Q: What does PBEsol+DMFT give for Co<sub>3</sub>Ni<sub>3</sub>Cu<sub>2</sub> (space group No. 25) (1 + 1 superlattice)?
A: The electronic specific heat coefficient is 137.44 mJ/(mol K²).

Task: estimate the DFT (r2SCAN) result for B2 ScPt.
Answer: C<sub>V</sub> at 50 K 23.8 J/(mol K), C<sub>V</sub> at 100 K 36.4 J/(mol K), C<sub>V</sub> at 200 K 45.4 J/(mol K), C<sub>V</sub> at 298 K 47.8 J/(mol K), C<sub>V</sub> at 600 K 49.4 J/(mol K) and C<sub>V</sub> at 1000 K 49.6 J/(mol K)